First-principles data

compound	space group	method	result
C4H8CdO6	P2_1/c	r²SCAN+rVV10	field gradient Vzz (Cd) 7.83 ×10²¹ V/m²; field gradient's asymmetry (Cd) 0.65
CaYSe2F	P4/nmm	DFT-r2SCAN	field gradient Vzz (Ca) 1.62 ×10²¹ V/m²; field gradient's asymmetry (Ca) 0.00; quadrupole coupling size (Ca) 1.60 MHz; highest NQR line (Ca) 0.343 MHz; field gradient Vzz (Y) -5.93 ×10²¹ V/m²; field gradient's asymmetry (Y) 0.00